HSE06 hybrid DFT gives Ag2 Co1 Ni1 (P$\bar{6}$m2, #187) (remark: doubtful) a unit-cell volume (8 atoms) of 122.4 Å³ and a volume per atom of 15.29 Å³.